Calculated properties

When a (101) surface slab of GaRuSr (around 8 Å in thickness, indices relative to the ordered structure's axes, outermost Ga exchanged for Ge) is calculated with r²SCAN, the work function Φ is 3.67 eV.
When the (01-12) Al9Sr5 surface (R-3m) (top layer Al, then Sr) is calculated with r²SCAN, the work function Φ is 2.64 eV.
When the (0001) Y8CN3 surface (R-3m) is calculated with r²SCAN, the work function Φ is 3.84 eV.
We ran r²SCAN on the (20-21) Ir2CaP2 surface (P3221) and found that its work function Φ is 4.28 eV.